Simulation summary

[r2SCAN] InAuTi (space group P6_3/mmc): cell volume = 112.9 Å³, number of atoms in the cell = 6
[r2SCAN+rVV10] MgGe3Se4 (space group R3m): unit cell volume (hexagonal axes, Z = 3) = 528.7 Å³
[PBEsol] cubic AgRb2SbCl6: unit-cell volume = 1160 Å³, number of atoms in the cell = 40
[HSE06+D3(BJ)] VNb3Se2 (space group P4mm): conventional cell volume = 99.65 Å³, number of formula units Z = 1, volume per atom = 16.61 Å³
[SG4] AlTa (space group P-6m2): volume of the conventional unit cell (2 atoms) = 33.75 Å³
[PBEsol] Ti3VSi8 (space group Pmm2): volume of the unit cell (12 atoms) = 163.3 Å³, volume per atom = 13.61 Å³
[r2SCAN+D3(BJ)-ATM] HfGeSi2O8 (space group Pm): volume of the unit cell (12 atoms) = 111.1 Å³
[PBE] NiTi (space group P4/mmm): unit cell volume (2 atoms) = 26.96 Å³
[r2SCAN+rVV10] BeHg3Te4 (space group P-43m): conventional cell volume = 250.1 Å³, number of atoms in the cell = 8
[PBEsol] cubic zirconium(III) nitride: unit cell volume (Z = 4) = 94.45 Å³
[PBEsol] InGa2Ca2 (space group Immm): volume of the unit cell = 242.5 Å³, number of atoms in the cell = 10
[PBEsol] Ga6PAs5 (space group C2): conventional cell volume = 532.8 Å³, number of atoms in the cell = 24
[r2SCAN] Si4Ge3Sn (space group Amm2): unit cell volume = 363.8 Å³, number of atoms in the cell = 16
[PET-OMat-S (machine-learned potential)] RbLiTeCl6 (space group P312): unit cell volume (Z = 1) = 291.7 Å³
[PBEsol] Pd4RbH3 (space group P4/mmm): volume of the unit cell = 117.7 Å³, number of formula units Z = 1
[HSE06] beta-trilithium nitride: cell volume (Z = 2) = 66.48 Å³
[PBE] In2CO (space group R3m): unit cell volume (hexagonal axes) = 205.5 Å³, number of atoms in the cell = 12, volume per atom = 17.13 Å³
[r2SCAN] NiInC (space group P-3m1): cell volume V (Z = 24) = 1059 Å³
[PBEsol] Al2Na2As3 (space group P2_1/c): volume of the conventional unit cell = 1255 Å³, number of atoms in the cell = 56
[PBE] CsK3Hg4Sb4 (space group P2/m): unit-cell volume = 456.1 Å³, number of atoms in the cell = 12
[r2SCAN] NaBiO2 (space group C2/c): unit cell volume (Z = 4) = 248.2 Å³
[r2SCAN] cubic spinel V2ZnO4: volume of the conventional unit cell = 583.5 Å³, number of formula units Z = 8
[r2SCAN] TiBa3O5 (space group Amm2): unit cell volume (Z = 2) = 300.6 Å³
[HSE06+D3] La2TeS2 (space group P-3m1): unit-cell volume = 144.0 Å³, number of atoms in the cell = 5, volume per atom = 28.81 Å³
[r2SCAN] UTlF6 (space group R-3): unit cell volume (hexagonal axes) = 412.5 Å³, number of formula units Z = 3
[PBEsol] Ti4CN3 (space group R-3m): volume of the conventional unit cell (hexagonal axes) = 226.6 Å³, number of atoms in the cell = 24, volume per atom = 9.440 Å³
[r2SCAN] Zr3RuZn2 (space group P4/mmm): unit cell volume = 107.9 Å³, number of formula units Z = 1
[PBEsol] TaInSr2O6 (space group Fm-3m): unit cell volume = 542.5 Å³, number of formula units Z = 4
[r2SCAN] Ge3C (space group P2/m): conventional cell volume (Z = 2) = 140.4 Å³
[r2SCAN+rVV10] MnCdSe2 (space group P3m1): unit cell volume (4 atoms) = 106.2 Å³, volume per atom = 26.54 Å³
[PBEsol] VHfAgO5 (space group C2/c): unit-cell volume (Z = 4) = 465.0 Å³
[PBEsol] GaAl2B2Sb5 (space group R3m): conventional cell volume (hexagonal axes, Z = 3) = 733.0 Å³